- ReB4 (space group P63/mmc): revTPSS conventional cell volume (10 atoms) 79.10 Å³, volume per atom 7.910 Å³
- FeCo3Pt2 (space group P2/m): PET-OMat-S (machine-learned potential) conventional cell volume (Z = 1) 76.65 Å³, volume per atom 12.78 Å³
- Zr4O5N2 (space group Fmm2): r2SCAN meta-GGA conventional cell volume (Z = 16) 2135 Å³
- tetragonal AlNa₂Ni₂Rh₂Si₃ (space group P4mm, no. 99): r2SCAN+rVV10 conventional cell volume (10 atoms) 155.9 Å³